Compound; Method; Remark; Result
amorphous Zr44La22Al20Hf14 oxide; r2SCAN+rVV10; a learned potential made the glass; mass density 5.87 g/cm^3
amorphous Ge38As32S30; r2SCAN+rVV10; a learned potential made the glass; "mass density 4.233 g/cm^3; Young's modulus E 38.602 GPa; mean coordination number 3.097; mean bond length 2.409 angstrom; formation energy per atom -0.045 eV/atom"